Computed values

WTe2 on MoSeS; r2SCAN+rVV10 with HSE06 band edges (remark: this method failed a lab check: barrier for holes); valence band offset ΔE_v (positive if lower in WTe2) -1.493 eV
Zr3PSe3 [P21/m]; HSE06 hybrid DFT; calculated bandgap 0.00 eV